First-principles data

RuCr4V5 (space group P4/mmm) was studied in DFT-r2SCAN, where its electric field gradient Vzz at Ru equals -1.83 ×10²¹ V/m², its EFG asymmetry parameter η at the Ru site equals 0.00, its Ru quadrupolar coupling constant CQ (absolute value) equals 20.4 MHz and its highest Ru NQR frequency equals 6.11 MHz.
Zn2La3 (space group Immm) was studied in DFT-r2SCAN (remark: without LO-TO splitting), where its highest phonon wavenumber at q = 0 (without LO–TO splitting) equals 144 1/cm.